Simulation summary

| Crystal | Symmetry | Method | Remark | Result |
|---|---|---|---|---|
| monoclinic KAcSiTe₄ | P2₁, #4 | r2SCAN+rVV10 | - | cell volume (Z = 2) 515.5 Å³ |
| tetragonal La₃TeS₂ | I4/mmm, #139 | WC | - | unit cell volume 329.8 Å³; number of atoms in the cell 12 |
| ZrSnPt3Se10 | P3m1 | GFN1-xTB (tight binding) | doubtful: it relaxed to a cell whose proportions differ from the given one's by over 8% | unit-cell volume 299.9 Å³; number of atoms in the cell 15 |
| orthorhombic Mg₂Cu₃PtZn₆ intermetallic | Imm2, #44 | HSEsol | - | volume of the unit cell (24 atoms) 362.2 Å³ |
| SrSi2-type barium silicide | - | DFT (PBEsol) | - | conventional cell volume (Z = 4) 295.6 Å³; volume per atom 24.64 Å³ |
| rhombohedral arsenous iodide | R-3, #148 | hybrid DFT (HSE06) | - | unit cell volume (hexagonal axes, 24 atoms) 1173 Å³ |
| cubic Ag₄SO | P-43m, #215 | DFT (PBEsol) | - | conventional cell volume (Z = 1) 124.7 Å³ |
| rhombohedral Mg₂GeSiO₆ | R3, #146 | DFT (PBEsol) | - | unit-cell volume (hexagonal axes) 279.6 Å³; number of formula units Z 3 |